DFT results

Mg2Zr2Zn15 (R-3m) | r2SCAN | interband ε2 (3 eV) 26 | interband ε2 (5 eV) 6.4
La2SnAs4 (P-4m2) | r²SCAN+rVV10 | permittivity at 633 nm (ε1) 5.4 | permittivity at 633 nm (ε2) 7.7
theta-alumina, Si–vacancy complex (SiAl–VAl) | HSE06 (remark: the host may rearrange around Si_Al–v_Al(+2); the host may rearrange around v_Al(+1)) | binding energy (positive if they attract) (Si_Al(+1) + v_Al(+1) → Si_Al–v_Al(+2)) -0.91 eV
NbMnRu2 (P4/mmm) | r2SCAN (remark: without LO-TO splitting) | highest zone-center phonon frequency 260 cm⁻¹
V3W3Si2 (R32) | r2SCAN | field gradient Vzz (V) -1.34 ×10²¹ V/m² | field gradient's asymmetry (V) 0.05 | quadrupole coupling size (V) 1.69 MHz | highest NQR line (V) 0.361 MHz | field gradient Vzz (W) 13.7 ×10²¹ V/m² | field gradient's asymmetry (W) 0.06
Cu2Si2AsP3 (C2) | r2SCAN | plasma frequency 3.57 eV | rms Fermi velocity 4.19 ×10⁵ m/s | resistivity times mean free path 17.8 ×10⁻¹⁶ Ω m² | lowest plasma frequency 3.47 eV | highest plasma frequency 3.69 eV | resistivity times mean free path along best axis 16.1 ×10⁻¹⁶ Ω m²
YRuIrGa2 (I-4m2) | HSE06 | volume 18 Å³ per atom
Rh2MnSi (Fm-3m) | r²SCAN with spin–orbit coupling | orbital moments (spins along a, Rh) 0.012 μB | orbital moments (spins along a, Mn) 0.015 μB
CuGeF6 (P-1), at 600 K | r2SCAN | median speed (heat carriers along the worst direction) 1.8 km/s | median lifetime (heat carriers along the worst direction) 2.2 ps
K3MgIn3Cl8 (R-3m) | r²SCAN+rVV10 shifted to the HSE06 gap | refractive index at long wavelengths 1.79 | electronic permittivity 3.19 | refractive index at 589 nm 1.84 | birefringence at long wavelengths 0.033 | birefringence at 589 nm 0.032 | Abbe number 19
Co5Zn (P-62m) | r²SCAN with spin–orbit coupling | spin magnetisation 1.52 T
CaY2RhO6 (P21/c) | r2SCAN | shear modulus 60.8 GPa | Young's modulus 161 GPa | Poisson ratio 0.32 | density 5.52 g/cm³ | hydrostatic bulk modulus 148 GPa